Sc2Co2Ni15 (R-3m) was studied in r²SCAN, where its shortest Co–Co distance equals 2.30 Å, its shortest Ni–Ni distance equals 2.34 Å and its dNN(Sc–Ni) equals 2.83 Å.

Tl6BrCl5 (No. 12) was studied in r2SCAN+rVV10, where its conduction-band effective mass equals 0.35 m_0.

Within r²SCAN, Y6O5F8 (No. 21) is found to have a non-SOC r2SCAN band gap of 5.53 eV.

Within r²SCAN, the Nd-Mg-Cu compound NdMgCu4 (No. 216) is found to have a shear elastic modulus of 40.4 GPa, an elastic modulus (E) of 106 GPa, a transverse contraction ratio of 0.31, a crystal density of 7.31 g/cm^3, a B of 95.1 GPa and an AU of 0.19.

MnAsO4 (No. 14) was studied in r2SCAN+U, where its rms atomic displacement of manganese per Cartesian direction at 0 K equals 0.042 Å, its rms atomic displacement of arsenic per Cartesian direction at 0 K equals 0.035 Å and its rms atomic displacement of oxygen per Cartesian direction at 0 K equals 0.058 Å.

Within GGA-PBEsol, the Hf-Rh-Cu compound Hf4RhCu (No. 123) (on the lattice of Hf4RhAu) is found to have a c-axis resistivity–mean free path product of 29.96 10⁻¹⁶ Ω m².

the sodium gold aluminum fluoride NaAu2AlF6 (No. 148) (on the lattice of NaAg2AlF6) was studied in r²SCAN, where its average nearest-neighbor distance ⟨dNN⟩ equals 1.970 Å and its mean Au-site bond distance (CN = 3) equals 2.393 Å.

Within r²SCAN, the europium iron phosphide EuFe2P2 (No. 139) is found to have a mean Eu on-site force constant of 70 N/m, a mean Fe on-site force constant of 187 N/m and a mean P on-site force constant of 158 N/m.

A La_Ca center in CaGeO3 wollastonite (site 2i at 0.26 0.43 0.71) was studied in r2SCAN with HSE06 band edges, where its emission FWHM at room temperature for hole capture in charge state 0 equals 0.92 eV.

Within DD-r2SCANH, the magnesium cadmium zinc telluride MgCdZn4Te6 (No. 156) is found to have a calculated Eg (direct) of 2.268 eV.

the strontium iridium boride Sr2IrB10 (No. 55) was studied in r²SCAN, where its L* value equals 66, its CIE a* equals -2, its CIELAB yellow-blue coordinate b* equals 5 and its CIELAB chroma equals 6.

Within r²SCAN, the Y-Co-Ga compound YCo4Ga (No. 216) is found to have an absorption cross section per unit volume of a small sphere in water from 400 to 700 nm of 15 μm²/μm³ and an absorption cross section per unit volume of a small sphere in water from 700 to 1350 nm of 5.5 μm²/μm³.